First-principles data

Q: What does r²SCAN+rVV10 give for the Li2O(111) [Fm-3m]/K3P(10-10) [P63/mmc] interface, lattice match 2?
A: The work of separation per unit area is 0.270 J m-2, the shortest film–substrate distance is 2.25 angstrom and the interface dipole is 0.0218 eV.

Task: estimate the r²SCAN+rVV10 result for intermetallic Sr4Pd3Bi8 [P-4m2].
Answer: mean net atomic charge of Sr from Bader analysis 1.37 e, mean net atomic charge of Pd from Bader analysis -0.67 e and mean net atomic charge of Bi from Bader analysis -0.43 e

Q: What does DFT (r2SCAN) give for intermetallic Rh2InSn [P4/mmm]?
A: The Vzz at the Sn nucleus is -3.50 ×10²¹ V/m² and the ηQ(Sn) is 0.00.

Q: What does r²SCAN+U+rVV10 give for manganese(IV) sulfate (Mn(SO4)2) [C2/m]?
A: The energy separation to the next valence band of the same spin is 0.00 eV.

Task: estimate the DFT (r2SCAN) result for PdPtCu4 [F-43m].
Answer: ε1 at 633 nm -11 and imaginary permittivity ε″ at 633 nm 28

Q: What does r²SCAN+rVV10 shifted to the HSE06 gap give for antimony thiophosphate (SbPS4) [P-1]?
A: The theoretical E_onset − Eg is 0.14 eV, the direct absorption onset at α = 10 μm⁻¹ is 3.10 eV, the direct-transition absorption coefficient α(589 nm) is 0.00 per μm and the η_max of an ideal 0.5 μm thick solar cell (direct transitions only) is 5.9 %.

Task: estimate the DFT (r2SCAN) result for BaB2S6 [Cmce].
Answer: C11 82.4 GPa, C12 47.7 GPa, C13 7.2 GPa, C22 91.7 GPa, C23 8.5 GPa and C33 36.3 GPa

Task: estimate the DFT (r2SCAN) result for intermetallic Ti3W [Fm-3m].
Answer: position of the strongest Raman peak 216 1/cm

Q: What does r²SCAN+U give for wolframite-type MnMoO4 [P2/c] (at 300 K)?
A: The 3rd-order/2nd-order force ratio in percent for thermal displacements with classical statistics is 15, the four-phonon percentage of the total scattering rate of heat-carrying phonons is 6 and the Wigner coherence term as a percentage of total κL is 8.

Q: What does DFT (LDA) give for Ti3Si2 (titanium silicide) [P4/mbm]?
A: The DOS near EF (about ±0.2 eV) is 0.841 states/eV per atom.

Task: estimate the r²SCAN+rVV10 result for K2NaAlP2 [Ibam].
Answer: C11 51.4 GPa, C12 18.0 GPa, C13 10.8 GPa, C22 50.7 GPa, C23 19.5 GPa and C33 72.4 GPa

Q: What does r²SCAN+rVV10 give for CsLiAlSb2 (cesium lithium aluminum antimonide) [C2/m]?
A: The DOS(EF) (with SOC) is 0.16 per eV per atom.